DFT results

formula	space group	theory	result
In3TeCl7	Cm	r²SCAN+rVV10	zz component of the Te electric-field-gradient tensor in its principal axis system 1.10 ×10²¹ V/m²; quadrupole asymmetry parameter for tellurium 0.92
RuCuZnAl	Pmmm	r²SCAN	zz component of the Ru electric-field-gradient tensor in its principal axis system 2.30 ×10²¹ V/m²; quadrupole asymmetry parameter for ruthenium 0.58; magnitude of e²qQ/h at the Ru site 25.6 MHz; maximum ruthenium nuclear quadrupole resonance (NQR) frequency 7.26 MHz; zz component of the Cu electric-field-gradient tensor in its principal axis system 4.87 ×10²¹ V/m²; quadrupole asymmetry parameter for copper 0.37
LaRu2Si4Y	Pm	r²SCAN	zz component of the La electric-field-gradient tensor in its principal axis system 2.08 ×10²¹ V/m²; quadrupole asymmetry parameter for lanthanum 0.07; magnitude of e²qQ/h at the La site 10.4 MHz; maximum lanthanum nuclear quadrupole resonance (NQR) frequency 2.22 MHz; zz component of the Y electric-field-gradient tensor in its principal axis system -2.03 ×10²¹ V/m²; quadrupole asymmetry parameter for yttrium 0.88
TlZnSnBr5	C2/c	r²SCAN+rVV10	zz component of the Tl electric-field-gradient tensor in its principal axis system 13.5 ×10²¹ V/m²; quadrupole asymmetry parameter for thallium 0.37; zz component of the Zn electric-field-gradient tensor in its principal axis system -1.37 ×10²¹ V/m²; quadrupole asymmetry parameter for zinc 0.33; magnitude of e²qQ/h at the Zn site 4.04 MHz; maximum zinc nuclear quadrupole resonance (NQR) frequency 1.19 MHz
LaVO4	P4/nbm	r²SCAN	zz component of the La electric-field-gradient tensor in its principal axis system 12.5 ×10²¹ V/m²; quadrupole asymmetry parameter for lanthanum 0.00; magnitude of e²qQ/h at the La site 62.1 MHz; maximum lanthanum nuclear quadrupole resonance (NQR) frequency 13.3 MHz; zz component of the V electric-field-gradient tensor in its principal axis system -6.16 ×10²¹ V/m²; quadrupole asymmetry parameter for vanadium 0.00
Cs4F3H	Pm-3m	r²SCAN+rVV10	zz component of the H electric-field-gradient tensor in its principal axis system 0.00 ×10²¹ V/m²; zz component of the F electric-field-gradient tensor in its principal axis system -0.02 ×10²¹ V/m²; quadrupole asymmetry parameter for fluorine 0.00
SrLa2Mn6Ge6	I4/mmm	r²SCAN	zz component of the Sr electric-field-gradient tensor in its principal axis system -0.60 ×10²¹ V/m²; quadrupole asymmetry parameter for strontium 0.00; magnitude of e²qQ/h at the Sr site 4.39 MHz; maximum strontium nuclear quadrupole resonance (NQR) frequency 0.732 MHz; zz component of the La electric-field-gradient tensor in its principal axis system 0.46 ×10²¹ V/m²; quadrupole asymmetry parameter for lanthanum 0.00
HfPdPt	P-3m1	r²SCAN	zz component of the Hf electric-field-gradient tensor in its principal axis system 17.3 ×10²¹ V/m²; quadrupole asymmetry parameter for hafnium 0.00; magnitude of e²qQ/h at the Hf site 1411 MHz; maximum hafnium nuclear quadrupole resonance (NQR) frequency 302 MHz